Calculated properties

Ti5Cr2Rh (I4/mcm) by PBE (remark: another spin order may be lower) -> total magnetic moment per formula unit 1.03 μB